Simulation summary

HSE predicts that MgScAuCu (space group F-43m) has a cell volume V (Z = 4) of 280.5 Å³ and a volume per atom of 17.53 Å³.
r²SCAN+D3(BJ) gives CaCdH2O2F2 (space group Pm) a cell volume V (8 atoms) of 93.39 Å³.
GGA-PBEsol gives Pb2ZnTe3 (space group I-4m2) a unit cell volume (12 atoms) of 465.4 Å³.
r²SCAN gives Cu2Ag5Zn4 (space group C2/m) a unit-cell volume (Z = 2) of 330.0 Å³.